Task: estimate the rVV10 result for rhombohedral C4Cl3CoO4Si (space group R3).
Answer: unit cell volume (hexagonal axes, Z = 3) 730.1 Å³ and volume per atom 18.72 Å³

Task: estimate the r²SCAN+SOC result for orthorhombic HgBe4SSe4 (space group Imm2).
Answer: volume of the conventional unit cell 372.9 Å³, number of atoms in the cell 20 and volume per atom 18.64 Å³

Task: estimate the r²SCAN result for tetragonal BaPdIn2Sn (space group I4mm).
Answer: unit cell volume (10 atoms) 271.5 Å³ and volume per atom 27.15 Å³

Q: What does r²SCAN give for orthorhombic Cu3Sn (space group Cmcm)?
A: The unit cell volume (64 atoms) is 897.9 Å³.

Task: estimate the rigid-ion Morse (force field) result for SrTiO3 (space group R3m) (remark: doubtful).
Answer: unit cell volume (hexagonal axes) 181.1 Å³ and number of atoms in the cell 15

Task: estimate the r²SCAN result for monoclinic In5GaS7 (space group P21/m).
Answer: unit cell volume (Z = 2) 595.9 Å³

Q: What does r²SCAN+rVV10 give for rhombohedral MnSnF6 (space group R-3)?
A: The cell volume (hexagonal axes, 24 atoms) is 324.5 Å³.

Task: estimate the r²SCAN+rVV10 result for Ca6CuSb2 (space group P-62m).
Answer: volume of the conventional unit cell 269.6 Å³ and number of atoms in the cell 9

Q: What does r²SCAN+U give for Ni6SiO8 (space group Fm-3m)?
A: The unit-cell volume is 568.2 Å³ and the number of formula units Z is 4.

Task: estimate the HSE06 result for tetragonal AlGaTe5 (space group I-4).
Answer: volume of the conventional unit cell (14 atoms) 456.1 Å³

Task: estimate the GGA-PBE result for Co2Fe3 (space group R-3m).
Answer: conventional cell volume (hexagonal axes) 172.7 Å³, number of atoms in the cell 15 and volume per atom 11.51 Å³

Q: What does vdW-DF-cx give for tetragonal Hf5Te4 (space group I4/m)?
A: The volume of the unit cell is 421.9 Å³ and the number of formula units Z is 2.

Q: What does LDA give for cubic CsKWF6 (space group F-43m)?
A: The volume of the conventional unit cell is 606.7 Å³ and the number of atoms in the cell is 36.

Task: estimate the GGA-PBEsol result for orthorhombic Cs2Ba3(P2O7)2 (space group P212121).
Answer: volume of the conventional unit cell (Z = 4) 1608 Å³

Q: What does r²SCAN give for monoclinic Ag2SiSe3 (space group C2/c)?
A: The cell volume V is 598.0 Å³ and the number of formula units Z is 4.

Task: estimate the r²SCAN result for monoclinic Ca2PdAs (space group P21/m).
Answer: unit cell volume 191.6 Å³, number of atoms in the cell 8 and volume per atom 23.95 Å³